crystal & symmetry & functional & result \\
\hline
orthorhombic CsRbCuF$_{4}$ & #63 & r²SCAN+U & energy above the convex hull 24 meV per atom; calculated density 4.72 g cm⁻³ \\
orthorhombic Ba$_{4}$MgSi$_{2}$N$_{6}$ & #70 & DFT (r2SCAN) & energy above the convex hull 0.0 meV per atom; E$_{coh}$ 4.84 eV atom⁻¹; calculated density 5.18 g cm⁻³ \\
orthorhombic Rb$_{2}$MoO$_{2}$F$_{4}$ & #36 & DFT (r2SCAN) & energy above the convex hull 0.0 meV per atom; E$_{coh}$ 4.61 eV atom⁻¹; calculated density 4.15 g cm⁻³ \\
monoclinic K$_{3}$LiCe$_{2}$S$_{6}$ & #12 & r²SCAN+rVV10 & energy above the convex hull 15 meV per atom; E$_{coh}$ 4.45 eV atom⁻¹; calculated density 3.20 g cm⁻³ \\